Calculated properties

formula & space group & system & method & remark & formation enthalpy [eV/atom] \\
\hline
Na8ZnMn2O3F8 & P3m1 & - & r2SCAN+U & - & -2.64 \\
AlBa2Sn3 & Cm & - & r2SCAN & - & -0.60 \\
Co2Gd3Zn & P4/mmm & - & HSE06 & - & -0.19 \\
BiBr2S2Sb & P-1 & - & r2SCAN+D3(BJ) & - & -0.70 \\
Al4Rh3 & R-3m & - & HSE06 & doubtful: it includes the strain energy of another functional's geometry & -1.13 \\
PtPdAgAl & P4mm & - & PBEsol & - & -0.63 \\
Sr3La4Te8 & C2/m & - & r2SCAN+rVV10 & - & -1.89 \\
Ca2MgSe3 & P-3m1 & - & SevenNet-0 (machine-learned potential) & - & -1.74 \\
Ga2In3P3Sb2 & R3m & - & PBEsol+D3(BJ) & doubtful: it includes the strain energy of another functional's geometry & -0.04 \\
NixMg1−xO (x = 0.625) & Fm-3m & randomly mixed alloy & r2SCAN+U & - & -1.92 \\
Mg2O8Zr3 & P63mc & - & r2SCANh & - & -3.39 \\
InS3Sb & C2/m & - & r2SCAN+D3(BJ) & - & -0.53 \\
CaPTe3 & P21/c & - & r2SCAN+rVV10 & - & -0.70 \\
LuNbxTa1−xO4 (x = 0.1) & C2/c & randomly mixed alloy & r2SCAN & - & -3.51 \\
ScTiZr & P-6m2 & - & r2SCAN & - & 0.07 \\
GaIr2 & P2/m & no spin & r2SCAN & - & -0.25 \\
K3Nd2Sb3 & C2/m & - & r2SCAN+rVV10 & - & -0.88 \\
AuHf2Mn & P4/mmm & - & r2SCAN & - & -0.29 \\
Ni3Sn-type AlLa3 & - & - & MS0 & - & -0.24 \\
Ir2Pt2Rh3 & C2/m & - & r2SCAN & - & 0.00 \\
AlBO3 & Pna21 & - & r2SCAN & - & -2.88 \\
Li2CoCl4 & P2/m & - & r2SCAN+U & - & -1.64 \\
Al3CuNiRh & P4mm & - & LDA & - & -0.68 \\
Zr6InGa & P4/mmm & - & r2SCAN & - & -0.32 \\
BSeF & R3m & - & LDA & doubtful: it includes the strain energy of another functional's geometry & -1.39 \\
Hf2Sn & Cmmm & - & r2SCAN-L & doubtful: it includes the strain energy of another functional's geometry & -0.26 \\
Ca4CuAg & C2/c & - & r2SCAN & - & -0.11 \\
Ba2CdI2O2 & C2/m & - & r2SCAN+rVV10 & - & -2.17 \\
AgAu2CaIn3Y2 & Cm & - & LDA & doubtful: it includes the strain energy of another functional's geometry & -0.70 \\
MnNiPtAl & F-43m & - & r2SCAN & - & -0.70 \\
C4H2N5O6Rb & Pc & - & r2SCAN+rVV10 & - & -0.43 \\
BiFe4O9Tl & Pmc21 & - & r2SCAN & - & -1.39 \\